Simulation summary

intermetallic Y5Ru3 (P4/mmm, tetragonal) by r2SCAN meta-GGA => unit cell volume (16 atoms) 380.6 Å³
Fr2AgInF6 (Fm-3m) by r²SCANh => volume of the unit cell (40 atoms) 760.4 Å³